Q: What does PBE give for TiCaO2S (P4/mmm)?
A: The cell volume V (Z = 1) is 75.09 Å³.

Q: What does r²SCAN give for AgCu3Pd3 (P6_3/m)?
A: The cell volume V (Z = 2) is 194.2 Å³ and the volume per atom is 13.87 Å³.

Task: estimate the SevenNet-0 (machine-learned potential) result for Ni7Ir5 (P3m1).
Answer: cell volume V (12 atoms) 151.6 Å³

Q: What does r²SCAN give for Mo2Ta2CN3 (Pm)?
A: The cell volume V (8 atoms) is 84.11 Å³.

Q: What does r²SCAN give for AlInPd6Ba2 (C2/m)?
A: The cell volume V (20 atoms) is 457.6 Å³.

Task: estimate the r²SCAN result for Ru3MnBa12O28 (P1).
Answer: cell volume V (44 atoms) 693.9 Å³

Q: What does PBE+D3 give for Zn2SSe (P3m1)?
A: The cell volume V is 84.42 Å³ and the number of atoms in the cell is 4.

Q: What does r2SCAN+D3(BJ) give for W3S2Se4 (P3m1)?
A: The cell volume V is 181.9 Å³ and the number of formula units Z is 1.

Q: What does r2SCAN+rVV10 give for W2Na3O7 (Cmc2_1)?
A: The cell volume V is 572.2 Å³, the number of formula units Z is 4 and the volume per atom is 11.92 Å³.

Q: What does PET-OMAD-S (machine-learned potential) give for ScCdS2 (R-3m)?
A: The cell volume V (hexagonal axes, 12 atoms) is 232.3 Å³ and the volume per atom is 19.36 Å³.

Q: What does r2SCAN+D3(BJ) give for Ta2Pt3S2Se8 (C2/m)?
A: The cell volume V is 641.6 Å³, the number of formula units Z is 2 and the volume per atom is 21.39 Å³.

Q: What does r2SCAN+rVV10 give for orthorhombic ReCsO4?
A: The cell volume V (24 atoms) is 464.4 Å³ and the volume per atom is 19.35 Å³.

Q: What does BLYP give for zinc-blende InAs (F-43m)?
A: The cell volume V is 254.3 Å³ and the number of atoms in the cell is 8.

Task: estimate the r2SCAN+rVV10 result for Ga6SnTe10 (C2).
Answer: cell volume V 2158 Å³ and number of formula units Z 4

Q: What does r²SCAN give for Lu8Y7GaO32 (Cm)?
A: The cell volume V (96 atoms) is 1180 Å³.

Task: estimate the Stillinger-Weber (force field) result for Hg2Cd2SeTe3 (Pmm2).
Answer: cell volume V (8 atoms) 258.2 Å³ and volume per atom 32.27 Å³

Task: estimate the PET-OMat-S (machine-learned potential) result for In6Bi3Pt (Cm) (remark: doubtful: it relaxed to a cell whose proportions differ from the given one's by over 8%).
Answer: cell volume V (20 atoms) 614.2 Å³

Q: What does r²SCAN give for NbO2F (Cm)?
A: The cell volume V is 393.6 Å³ and the number of formula units Z is 6.

Task: estimate the r2SCAN+rVV10 result for LaCa3As3 (P2_13).
Answer: cell volume V 730.2 Å³ and number of formula units Z 4

Task: estimate the PBEsol result for Ir3NdB2 (P6/mmm).
Answer: cell volume V (6 atoms) 80.94 Å³

Task: estimate the r²SCAN result for In2CdGeO6 (R-3).
Answer: cell volume V (hexagonal axes, Z = 3) 365.0 Å³

Task: estimate the PET-MAD-S 1.6 (machine-learned potential) result for MoIrO5 (Pmma).
Answer: cell volume V 161.2 Å³, number of atoms in the cell 14 and volume per atom 11.52 Å³

Task: estimate the AM05 result for AgCa2LiBr6 (R3).
Answer: cell volume V (hexagonal axes) 858.6 Å³ and number of formula units Z 3

Q: What does vdW-DF give for Fe2OS (R-3m) (remark: not the ground state)?
A: The cell volume V (hexagonal axes) is 157.0 Å³ and the number of formula units Z is 3.